Calculated properties

According to the study of a defect (r2SCAN+rVV10, along one configuration coordinate), Pd incorporated on the Ag sublattice in Ag2MgSnO4 [C2/c, No. 15] has a room-temperature width of the acceptor's emission band of 0.23 eV.
According to r2SCAN+rVV10, Ge incorporated on the As sublattice in RbCaAs [P4/nmm, No. 129] has a room-temperature width of the acceptor's emission band of 0.30 eV and a defect's Huang-Rhys factor of 11.4.